DFT results

## In₃Ir₂Ti₃ in P6̄2m, No. 189
r2SCAN results
hull distance: 0.0 meV per atom
atomisation energy per atom: 5.05 eV atom⁻¹
total density of states (TDOS) at EF: 0.28 per eV per atom
Sommerfeld parameter γ from the bare DOS at EF: 5.28 mJ/(mol K²)
ρ_calc: 10.25 g/cm3
formation energy E_f calculated with spin–orbit coupling (SOC): -0.616 eV atom⁻¹